KMnNa3O4 (P-1, No. 2); PBE+U; unit-cell volume (18 atoms) 262.4 Å³
Ba24BiIn15P32 (P1, No. 1); HSEsol; conventional cell volume 2120 Å³; number of formula units Z 1; volume per atom 29.44 Å³